First-principles data

1. θ-dinickel silicide in P63/mmc, hexagonal: PET-OMat-S (machine-learned potential) unit cell volume 65.68 Å³, number of atoms in the cell 6
2. AgRbBrCl2 in I4/m, tetragonal: HSEsol volume of the unit cell (20 atoms) 548.0 Å³
3. Ag2Na2Br3I in P4/mmm, tetragonal: DFT (LDA) volume of the conventional unit cell 192.6 Å³, number of formula units Z 1, volume per atom 24.07 Å³
4. RaAcPt2 in Pmn21: DFT (r2SCAN) cell volume 238.2 Å³, number of atoms in the cell 8, volume per atom 29.77 Å³
5. WCoS2Se2 in P-3m1, trigonal: r2SCAN+rVV10 cell volume (6 atoms) 105.2 Å³
6. Hg2Cd2STe3 in P3m1, trigonal: DFT (r2SCAN) cell volume (8 atoms) 263.5 Å³
7. alpha-tantalum: DFT (r2SCAN) unit cell volume 36.20 Å³, number of atoms in the cell 2
8. dinickel boride in Fddd, orthorhombic: DFT (r2SCAN) unit-cell volume 409.9 Å³, number of atoms in the cell 48
9. CdZn2TeO6 in R3, rhombohedral: DFT (r2SCAN) unit cell volume (hexagonal axes, 30 atoms) 347.7 Å³
10. Sc2MgGa in Fm-3m: DFT (r2SCAN) cell volume (16 atoms) 323.0 Å³, volume per atom 20.19 Å³
11. Pb3SiGe4 in Amm2: MS-PBEl cell volume 464.2 Å³, number of atoms in the cell 16
12. Al3InP2Sb2 in Cm, monoclinic: HSEsol+SOC conventional cell volume 403.7 Å³, number of atoms in the cell 16
13. MnTiN2 in Pna21: DFT (r2SCAN) cell volume V (Z = 4) 195.5 Å³
14. GaGeO3 in P-31m: HSEsol unit cell volume 121.8 Å³, number of formula units Z 2, volume per atom 12.18 Å³
15. wurtzite gallium arsenide in P63mc, hexagonal: DFT (r2SCAN) unit cell volume 91.00 Å³, number of formula units Z 2, volume per atom 22.75 Å³
16. Zn3Hg3Se4Te2 in Cm, monoclinic: r2SCAN+D3(BJ) cell volume V 659.3 Å³, number of atoms in the cell 24, volume per atom 27.47 Å³
17. beta-yttrium disilicate in C2/m, monoclinic: hybrid DFT (HSE06) unit cell volume (22 atoms) 286.2 Å³
18. AlCoSc in Pnma, orthorhombic: DFT (r2SCAN) cell volume V (12 atoms) 185.4 Å³
19. ZnHg3SeS2Te in Cm, monoclinic: hybrid DFT (HSE06) unit-cell volume 438.0 Å³, number of formula units Z 2, volume per atom 27.38 Å³
20. vacancy-ordered double perovskite cesium tellurium chloride: PET-MAD-S 1.6 (machine-learned potential) volume of the unit cell 1173 Å³, number of formula units Z 4
21. MgGeTeO6 in P312: DFT (r2SCAN) unit cell volume 97.29 Å³, number of atoms in the cell 9
22. Pt3CaB in P4mm, tetragonal: hybrid DFT (HSE06) unit cell volume 78.26 Å³, number of formula units Z 1
23. KHSi2O5 in Pnma, orthorhombic: DFT (r2SCAN) volume of the conventional unit cell 482.0 Å³, number of formula units Z 4
24. Mg4Si3GeN8 in P1: SevenNet-0+D3(BJ) (machine-learned potential) cell volume V (16 atoms) 173.9 Å³
25. VPaO5 in Pbcm, orthorhombic: r2SCAN+rVV10 unit cell volume 373.5 Å³, number of atoms in the cell 28, volume per atom 13.34 Å³
26. Sn3Pd2 in P-3m1, trigonal: DFT (PBEsol) cell volume V (5 atoms) 105.1 Å³
27. Mg2Y2AgAu3 in I4mm: hybrid DFT (HSE06) volume of the conventional unit cell (Z = 2) 333.5 Å³
28. Ag4Au3 in Immm, orthorhombic: MACE-MPA-0 (machine-learned potential) conventional cell volume 251.7 Å³, number of atoms in the cell 14
29. ZnMn2C in R-3m, rhombohedral: DFT (r2SCAN) volume of the conventional unit cell (hexagonal axes) 136.0 Å³, number of atoms in the cell 12
30. WRe3Se5Te3 in P3m1: rVV10 unit cell volume (Z = 1) 279.8 Å³
31. Zn4Pd5Sr3 in C2/m, monoclinic: DFT (r2SCAN) unit cell volume 461.0 Å³, number of atoms in the cell 24
32. Hf2RuNiSi2 in R-3m: DFT (PBEsol) volume of the unit cell (hexagonal axes, Z = 3) 306.0 Å³